We ran HSE03 on triclinic AgBi3Se6 (P-1) and found that its cell volume V is 281.0 Å³ and its number of formula units Z is 1.